HfCdCu2S2Se2 (Fmm2); r²SCAN; volume of the unit cell (32 atoms): 724.0 Å³
Nb3SnPb2O9 (P4/mmm); PET-MAD-S 1.6 (machine-learned potential); volume of the unit cell (Z = 1): 198.6 Å³
Zn9Ag2Mg (R-3m); r²SCAN; cell volume (hexagonal axes): 550.8 Å³; number of formula units Z: 3
NbFe2 (I4/mmm); GGA-PBEsol; cell volume: 78.61 Å³; number of atoms in the cell: 6
strontium magnesium fluoride (P4/mmm); r²SCAN; volume of the unit cell: 78.08 Å³; number of formula units Z: 1; volume per atom: 13.01 Å³
Ga8Ni3Y3 (Cm); GGA-PBEsol; cell volume: 471.0 Å³; number of atoms in the cell: 28
AlZrNi2 (Fm-3m); GGA-PBE; volume of the conventional unit cell: 230.4 Å³; number of atoms in the cell: 16; volume per atom: 14.40 Å³
TlMgH3 (Pm-3m); PET-OMAD-S (machine-learned potential); volume of the unit cell (Z = 1): 62.78 Å³
orthorhombic CuSrO2; r²SCAN; unit cell volume (Z = 4): 228.0 Å³
La3Al15Hf5O37 (Cc); r²SCAN (remark: doubtful: the cell isn't fully relaxed); unit-cell volume: 2645 Å³; number of atoms in the cell: 240
Sn9Ru4Sc11 (Cmmm); r²SCAN; cell volume: 990.2 Å³; number of formula units Z: 2
Sc2CSb (P63/mmc); r²SCAN; unit cell volume: 144.0 Å³; number of formula units Z: 2
cristobalite-type aluminium phosphate (I-4); r²SCAN; volume of the unit cell (12 atoms): 184.6 Å³; volume per atom: 15.38 Å³
GeBiSbTe4 (I-4m2); rSCAN; conventional cell volume: 458.3 Å³; number of formula units Z: 2
Pt2SrBaGe6 (Amm2); r²SCAN+SOC; unit cell volume: 422.0 Å³; number of formula units Z: 2; volume per atom: 21.10 Å³
GaFeMgO4 (Ccc2); PBE+U; cell volume: 756.6 Å³; number of atoms in the cell: 56